First-principles data

| Formula | Space group | System | Method | Surface energy per unit area [J/m^2] |
|---|---|---|---|---|
| NbV₅C₃ | C2/m | (010) surface plane | r2SCAN+rVV10 | 3.10 |
| Eu2GeB2O8 | Pbcn | (110) surface, ending in O (out of GeO2) over GeO (out of GeO2) and BO | r2SCAN meta-GGA | 1.08 |